First-principles data

CuIn2AsS2 [I-4m2], electrons | r2SCAN + SOC (remark: The undoped crystal's own electrons and holes change the coefficient by 10 μV/K or more up to 10¹⁸ per cm³ at 300 K, up to 10¹⁹ at 600 K and up to 10¹⁹ at 900 K, and the second set's often at heavier doping and lower temperature too. Those values hang on the overlap, and on giving electrons and holes the same relaxation time. r2SCAN can close a real gap) | peak thermoelectric power factor per relaxation time at 600 K: 2.6 ×10¹⁰ W/(m K² s) | peak thermoelectric power factor per relaxation time at 900 K: 5.7 ×10¹⁰ W/(m K² s)
Ba2ZnBiP [P21/m], electrons | HSE06 + SOC | peak thermoelectric power factor per relaxation time at 300 K: 17 ×10¹⁰ W/(m K² s) | peak thermoelectric power factor per relaxation time at 600 K: 37 ×10¹⁰ W/(m K² s) | peak thermoelectric power factor per relaxation time at 900 K: 52 ×10¹⁰ W/(m K² s)
cubic HgF$_{2}$, holes | r2SCAN + SOC (remark: The undoped crystal's own electrons and holes change the coefficient by 10 μV/K or more up to 10¹⁸ per cm³ at 900 K, and the second set's often at heavier doping and lower temperature too. Those values hang on the gap, and on giving electrons and holes the same relaxation time. r2SCAN usually makes a gap too narrow. HSE06 gives these bands a gap of 2.48 eV) | peak thermoelectric power factor per relaxation time at 300 K: 10 ×10¹⁰ W/(m K² s) | peak thermoelectric power factor per relaxation time at 600 K: 29 ×10¹⁰ W/(m K² s) | peak thermoelectric power factor per relaxation time at 900 K: 34 ×10¹⁰ W/(m K² s)
tetragonal LaBiOS$_{2}$, holes | HSE06 + SOC | peak thermoelectric power factor per relaxation time at 300 K: 15 ×10¹⁰ W/(m K² s) | peak thermoelectric power factor per relaxation time at 600 K: 25 ×10¹⁰ W/(m K² s) | peak thermoelectric power factor per relaxation time at 900 K: 36 ×10¹⁰ W/(m K² s)
Ba6Mg7F26 [Immm], holes | r2SCAN + SOC (remark: The holes are so heavy that they may hop rather than move in bands, which the calculation assumes) | peak thermoelectric power factor per relaxation time at 900 K: 3.6 ×10¹⁰ W/(m K² s)
BiP$_{5}$ [P2$_{1}$/m, no. 11], n-type carriers | HSE06 + SOC | peak thermoelectric power factor per relaxation time at 300 K: 6.6 ×10¹⁰ W/(m K² s) | peak thermoelectric power factor per relaxation time at 600 K: 18 ×10¹⁰ W/(m K² s) | peak thermoelectric power factor per relaxation time at 900 K: 28 ×10¹⁰ W/(m K² s)
Ga2SbAs [I-42d], electrons | r2SCAN + SOC (remark: The undoped crystal's own electrons and holes change the coefficient by 10 μV/K or more up to 10¹⁸ per cm³ at 900 K, and the second set's often at heavier doping and lower temperature too. Those values hang on the gap, and on giving electrons and holes the same relaxation time. r2SCAN usually makes a gap too narrow. HSE06 gives these bands a gap of 0.97 eV) | (S²σ/τ)_max at T = 300 K subject to abs(S) ≥ 100 μV/K: 11 ×10¹⁰ W/(m K² s)
Ta$_{2}$Pt$_{3}$S$_{8}$ [Pbam, no. 55], n-type carriers | r2SCAN + SOC (remark: The undoped crystal's own electrons and holes change the coefficient by 10 μV/K or more up to 10¹⁹ per cm³ at 900 K, and the second set's often at heavier doping and lower temperature too. Those values hang on the gap, and on giving electrons and holes the same relaxation time. r2SCAN usually makes a gap too narrow) | peak thermoelectric power factor per relaxation time at 300 K: 11 ×10¹⁰ W/(m K² s) | peak thermoelectric power factor per relaxation time at 600 K: 23 ×10¹⁰ W/(m K² s) | peak thermoelectric power factor per relaxation time at 900 K: 32 ×10¹⁰ W/(m K² s)
NaIO$_{3}$ [Pnma, no. 62], holes | r2SCAN + SOC | peak thermoelectric power factor per relaxation time at 300 K: 11 ×10¹⁰ W/(m K² s) | peak thermoelectric power factor per relaxation time at 600 K: 21 ×10¹⁰ W/(m K² s) | peak thermoelectric power factor per relaxation time at 900 K: 25 ×10¹⁰ W/(m K² s)
LaBN$_{2}$ [P$\bar{1}$, no. 2], n-type carriers | HSE06 + SOC | peak thermoelectric power factor per relaxation time at 300 K: 8.5 ×10¹⁰ W/(m K² s) | peak thermoelectric power factor per relaxation time at 600 K: 20 ×10¹⁰ W/(m K² s) | peak thermoelectric power factor per relaxation time at 900 K: 24 ×10¹⁰ W/(m K² s)
Ga2Se5 [I4/m], electrons | HSE06 + SOC | (S²σ/τ)_max at T = 300 K subject to abs(S) ≥ 100 μV/K: 19 ×10¹⁰ W/(m K² s)
orthorhombic Sc$_{2}$W$_{3}$O$_{12}$, n-type carriers | DFT-HSE06 | peak thermoelectric power factor per relaxation time at 300 K: 9.3 ×10¹⁰ W/(m K² s) | peak thermoelectric power factor per relaxation time at 600 K: 15 ×10¹⁰ W/(m K² s) | peak thermoelectric power factor per relaxation time at 900 K: 17 ×10¹⁰ W/(m K² s)
Ba$_{4}$ZrTi$_{3}$O$_{12}$ [I4mm, no. 107], n-type carriers | HSE06 + SOC | peak thermoelectric power factor per relaxation time at 300 K: 9.1 ×10¹⁰ W/(m K² s) | peak thermoelectric power factor per relaxation time at 600 K: 33 ×10¹⁰ W/(m K² s) | peak thermoelectric power factor per relaxation time at 900 K: 62 ×10¹⁰ W/(m K² s)
ZrCl4 [P2/c], electrons | HSE06 + SOC | peak thermoelectric power factor per relaxation time at 300 K: 13 ×10¹⁰ W/(m K² s) | peak thermoelectric power factor per relaxation time at 600 K: 16 ×10¹⁰ W/(m K² s) | peak thermoelectric power factor per relaxation time at 900 K: 15 ×10¹⁰ W/(m K² s)
Sr$_{5}$Ca$_{3}$Si$_{4}$ [Pm, no. 6], n-type carriers | r2SCAN + SOC (remark: The undoped crystal's own electrons and holes change the coefficient by 10 μV/K or more up to 10¹⁹ per cm³ at 900 K, and the second set's often at heavier doping and lower temperature too. Those values hang on the gap, and on giving electrons and holes the same relaxation time. r2SCAN usually makes a gap too narrow. HSE06 gives these bands a gap of 0.84 eV) | peak thermoelectric power factor per relaxation time at 300 K: 5.2 ×10¹⁰ W/(m K² s)
Bi$_{6}$TeO$_{12}$ [R$\bar{3}$, no. 148], holes | r2SCAN + SOC | peak thermoelectric power factor per relaxation time at 300 K: 13 ×10¹⁰ W/(m K² s) | peak thermoelectric power factor per relaxation time at 600 K: 22 ×10¹⁰ W/(m K² s) | peak thermoelectric power factor per relaxation time at 900 K: 25 ×10¹⁰ W/(m K² s)
CdZn$_{3}$O$_{4}$ [Pmn2$_{1}$, no. 31], holes | r2SCAN + SOC (remark: The undoped crystal's own electrons and holes change the coefficient by 10 μV/K or more up to 10¹⁹ per cm³ at 900 K, and the second set's often at heavier doping and lower temperature too. Those values, of which some even have their sign reversed, hang on the gap, and on giving electrons and holes the same relaxation time. r2SCAN usually makes a gap too narrow. HSE06 gives these bands a gap of 1.98 eV) | (S²σ/τ)_max at T = 300 K subject to abs(S) ≥ 100 μV/K: 12 ×10¹⁰ W/(m K² s)
In4Sn3O12 [P1], holes | HSE06 + SOC (remark: The holes are so heavy that they may hop rather than move in bands, which the calculation assumes) | peak thermoelectric power factor per relaxation time at 300 K: 11 ×10¹⁰ W/(m K² s) | peak thermoelectric power factor per relaxation time at 600 K: 12 ×10¹⁰ W/(m K² s) | peak thermoelectric power factor per relaxation time at 900 K: 11 ×10¹⁰ W/(m K² s)
SrC2O4·H2O [P-1], holes | HSE06 + SOC (remark: The holes are so heavy that they may hop rather than move in bands, which the calculation assumes) | peak thermoelectric power factor per relaxation time at 300 K: 14 ×10¹⁰ W/(m K² s) | peak thermoelectric power factor per relaxation time at 600 K: 16 ×10¹⁰ W/(m K² s) | peak thermoelectric power factor per relaxation time at 900 K: 16 ×10¹⁰ W/(m K² s)
Y2CuInS4 [Cmcm], holes | r2SCAN + SOC (remark: The undoped crystal's own electrons and holes change the coefficient by 10 μV/K or more up to 10¹⁸ per cm³ at 900 K, and the second set's often at heavier doping and lower temperature too. Those values hang on the gap, and on giving electrons and holes the same relaxation time. r2SCAN usually makes a gap too narrow. HSE06 gives these bands a gap of 1.35 eV) | (S²σ/τ)_max at T = 300 K subject to abs(S) ≥ 100 μV/K: 3.6 ×10¹⁰ W/(m K² s) | (S²σ/τ)_max at T = 600 K subject to abs(S) ≥ 100 μV/K: 11 ×10¹⁰ W/(m K² s)
zinc-blende BeSe, holes | HSE06 + SOC | (S²σ/τ)_max at T = 600 K subject to abs(S) ≥ 100 μV/K: 24 ×10¹⁰ W/(m K² s)
Y$_{3}$IrO$_{6}$ [R$\bar{3}$, no. 148], holes | HSE06 + SOC (remark: The holes are so heavy that they may hop rather than move in bands, which the calculation assumes) | peak thermoelectric power factor per relaxation time at 300 K: 0.34 ×10¹⁰ W/(m K² s) | peak thermoelectric power factor per relaxation time at 600 K: 0.17 ×10¹⁰ W/(m K² s) | peak thermoelectric power factor per relaxation time at 900 K: 0.12 ×10¹⁰ W/(m K² s)
BiMg$_{2}$ScO$_{6}$ [R3, no. 146], holes | r2SCAN + SOC | peak thermoelectric power factor per relaxation time at 300 K: 23 ×10¹⁰ W/(m K² s) | peak thermoelectric power factor per relaxation time at 600 K: 28 ×10¹⁰ W/(m K² s) | peak thermoelectric power factor per relaxation time at 900 K: 28 ×10¹⁰ W/(m K² s)
SmAgPb [P63mc], electrons | r2SCAN + SOC (remark: The undoped crystal's own electrons and holes change the coefficient by 10 μV/K or more up to 10²¹ per cm³ at 300 K, up to 10²¹ at 600 K and up to 10²¹ at 900 K, and the second set's often at heavier doping and lower temperature too. Those values hang on the overlap, and on giving electrons and holes the same relaxation time. r2SCAN can close a real gap. In the DFT code and without spin-orbit coupling, HSE06 gives these bands no gap) | peak thermoelectric power factor per relaxation time at 300 K: 3.0 ×10¹⁰ W/(m K² s) | peak thermoelectric power factor per relaxation time at 600 K: 10 ×10¹⁰ W/(m K² s) | peak thermoelectric power factor per relaxation time at 900 K: 16 ×10¹⁰ W/(m K² s)